Calculated properties

WC gives monoclinic Sc2GaCu3O6 in No. 12 (remark: doubtful: it includes the strain energy of another functional's geometry) an enthalpy of mixing ΔH_mix from the R-3m end members ScCuO2 and GaCuO2 of 26.77 meV per atom.